First-principles data

| Formula | Symmetry | Method | Number of interstitial electrons per formula unit |
|---|---|---|---|
| Hf2MgZr | P4mm | r2SCAN | 0.04 |
| CoNi2Sc6 | Immm | r2SCAN | 0.52 |